Formula & Space group & System & Method & Remark & Result \\
\hline
Nb6Fe7 & R-3m & at 8 GPa & PBEsol+DMFT & - & highest long-lived on-site d-electron moment in the paramagnetic (PM) phase 0.601 Bohr magnetons; instantaneous d-shell moment (maximum over sites) 1.875 Bohr magnetons; quasiparticle mass enhancement factor m*/m$_b$ 1.600 \\
CuO & P4$_2$/mmc & - & PBEsol+DMFT & - & highest long-lived on-site d-electron moment in the paramagnetic (PM) phase 0.831 Bohr magnetons; instantaneous d-shell moment (maximum over sites) 0.937 Bohr magnetons \\
Pd$_5$Mg & R32 & - & PBEsol+DMFT & - & highest long-lived on-site d-electron moment in the paramagnetic (PM) phase 0.064 Bohr magnetons; instantaneous d-shell moment (maximum over sites) 0.607 Bohr magnetons; quasiparticle mass enhancement factor m*/m$_b$ 1.096 \\
GaRh$_2$Li & Fm$\bar{3}$m & - & PBEsol+DMFT & - & highest long-lived on-site d-electron moment in the paramagnetic (PM) phase 0.061 Bohr magnetons; instantaneous d-shell moment (maximum over sites) 1.144 Bohr magnetons; quasiparticle mass enhancement factor m*/m$_b$ 1.146 \\
Na$_2$SiMoN$_4$ & I$\bar{4}$ & (001) plane strained biaxially by +3% & PBEsol+DMFT & - & highest long-lived on-site d-electron moment in the paramagnetic (PM) phase 0.052 Bohr magnetons; instantaneous d-shell moment (maximum over sites) 1.653 Bohr magnetons \\
MnBa$_2$TeO$_6$ & Fm$\bar{3}$m & - & PBEsol+DMFT & not the ground state & highest long-lived on-site d-electron moment in the paramagnetic (PM) phase 4.788 Bohr magnetons; instantaneous d-shell moment (maximum over sites) 4.811 Bohr magnetons \\
Ga$_4$Nb$_2$Ti & I4/mmm & (101) face, 12.6 Å thick layer & PBEsol+DMFT & - & highest long-lived on-site d-electron moment in the paramagnetic (PM) phase 0.191 Bohr magnetons; instantaneous d-shell moment (maximum over sites) 1.780 Bohr magnetons; quasiparticle mass enhancement factor m*/m$_b$ 1.168 \\